Computed values

MgTe in R-3m
functional: r2SCAN+rVV10
Te 5s PDOS per atom integrated over occupied states: 1.9
normalized first moment of the occupied Te 5s projected density of states about the VBM: -10.11 eV
Te 5p PDOS per atom integrated over occupied states: 5.3
normalized first moment of the occupied Te 5p projected density of states about the VBM: -1.61 eV

ErNi2Ge2 in I4/mmm, #139
functional: DFT-r2SCAN
Ge 4p PDOS per atom integrated over occupied states: 3.1
barycentre of the filled part of the Ge 4p band referenced to the Fermi energy: -3.73 eV

ZrTaNi2 in Amm2, #38
functional: DFT-r2SCAN
Zr 4d PDOS per atom integrated over occupied states: 3.2
barycentre of the filled part of the Zr 4d band referenced to the Fermi energy: -2.61 eV
Ta 5d PDOS per atom integrated over occupied states: 4.0
barycentre of the filled part of the Ta 5d band referenced to the Fermi energy: -2.59 eV
Ni 3d PDOS per atom integrated over occupied states: 8.7
barycentre of the filled part of the Ni 3d band referenced to the Fermi energy: -2.74 eV

KBCF6 in P21/c
functional: DFT-r2SCAN
K 3p PDOS per atom integrated over occupied states: 6.0
normalized first moment of the occupied K 3p projected density of states about the VBM: -10.32 eV
B 2p PDOS per atom integrated over occupied states: 1.1
normalized first moment of the occupied B 2p projected density of states about the VBM: -4.95 eV
C 2p PDOS per atom integrated over occupied states: 1.7
normalized first moment of the occupied C 2p projected density of states about the VBM: -6.11 eV

thallium(I) nitrate-II
functional: DFT-r2SCAN
Tl 6s PDOS per atom integrated over occupied states: 1.9
normalized first moment of the occupied Tl 6s projected density of states about the VBM: -2.52 eV
Tl 6p PDOS per atom integrated over occupied states: 0.5
normalized first moment of the occupied Tl 6p projected density of states about the VBM: -4.45 eV
N 2p PDOS per atom integrated over occupied states: 1.8
normalized first moment of the occupied N 2p projected density of states about the VBM: -7.67 eV

Tm2Cu2In in P4/mbm, #127
functional: DFT-r2SCAN
Tm 5d PDOS per atom integrated over occupied states: 2.2
barycentre of the filled part of the Tm 5d band referenced to the Fermi energy: -2.23 eV
Cu 3d PDOS per atom integrated over occupied states: 9.7
barycentre of the filled part of the Cu 3d band referenced to the Fermi energy: -3.44 eV
In 5s PDOS per atom integrated over occupied states: 1.2
barycentre of the filled part of the In 5s band referenced to the Fermi energy: -5.88 eV

Sc4Cu3In in R-3m, #166
functional: DFT-r2SCAN
Sc 3d PDOS per atom integrated over occupied states: 1.9
barycentre of the filled part of the Sc 3d band referenced to the Fermi energy: -1.82 eV
Cu 3d PDOS per atom integrated over occupied states: 9.7
barycentre of the filled part of the Cu 3d band referenced to the Fermi energy: -3.26 eV
In 5s PDOS per atom integrated over occupied states: 1.3
barycentre of the filled part of the In 5s band referenced to the Fermi energy: -6.12 eV

Ca3MgRh8 in R3m, #160
functional: DFT-r2SCAN
Rh 4d PDOS per atom integrated over occupied states: 8.4
barycentre of the filled part of the Rh 4d band referenced to the Fermi energy: -2.24 eV

Ca2MnScO6 in P21/c
functional: r2SCAN+U
Mn 3d PDOS per atom integrated over occupied states: 4.7
barycentre of the filled part of the Mn 3d band referenced to the Fermi energy: -3.70 eV
Sc 3d PDOS per atom integrated over occupied states: 1.3
barycentre of the filled part of the Sc 3d band referenced to the Fermi energy: -2.47 eV
O 2p PDOS per atom integrated over occupied states: 5.0
barycentre of the filled part of the O 2p band referenced to the Fermi energy: -1.91 eV

MgRh2Ga3 in Cmmm, #65
functional: DFT-r2SCAN
Rh 4d PDOS per atom integrated over occupied states: 8.5
barycentre of the filled part of the Rh 4d band referenced to the Fermi energy: -3.20 eV
Ga 4s PDOS per atom integrated over occupied states: 1.1
barycentre of the filled part of the Ga 4s band referenced to the Fermi energy: -7.22 eV
Ga 4p PDOS per atom integrated over occupied states: 2.1
barycentre of the filled part of the Ga 4p band referenced to the Fermi energy: -3.94 eV

C2H10Co2F4N2O6P2 in C2/c, #15
functional: r2SCAN+rVV10
F 2p PDOS per atom integrated over occupied states: 5.6
normalized first moment of the occupied F 2p projected density of states about the VBM: -5.84 eV

Sc3CS2 in C2/m, #12
functional: DFT-r2SCAN
Sc 3d PDOS per atom integrated over occupied states: 1.8
C 2p PDOS per atom integrated over occupied states: 3.5
barycentre of the filled part of the C 2p band referenced to the Fermi energy: -2.61 eV
S 3p PDOS per atom integrated over occupied states: 4.8
barycentre of the filled part of the S 3p band referenced to the Fermi energy: -5.10 eV

La8Co3Zn2 in P2/m, #10
functional: DFT-r2SCAN
Zn 3d PDOS per atom integrated over occupied states: 9.9
barycentre of the filled part of the Zn 3d band referenced to the Fermi energy: -7.28 eV

Hf3ZnGa3 in C2/m, #12
functional: DFT-r2SCAN
Ga 4p PDOS per atom integrated over occupied states: 2.6
barycentre of the filled part of the Ga 4p band referenced to the Fermi energy: -3.01 eV

AgCrSnCl6 in P312, #149
functional: r2SCAN+U+rVV10
Sn 5p PDOS per atom integrated over occupied states: 1.3
Cl 3p PDOS per atom integrated over occupied states: 5.5
normalized first moment of the occupied Cl 3p projected density of states about the VBM: -3.15 eV

Zr2Ni2Sn in P4/mbm, #127
functional: DFT-r2SCAN
Zr 4d PDOS per atom integrated over occupied states: 3.2
barycentre of the filled part of the Zr 4d band referenced to the Fermi energy: -2.51 eV
Ni 3d PDOS per atom integrated over occupied states: 8.8
barycentre of the filled part of the Ni 3d band referenced to the Fermi energy: -2.28 eV
Sn 5s PDOS per atom integrated over occupied states: 1.3
barycentre of the filled part of the Sn 5s band referenced to the Fermi energy: -8.37 eV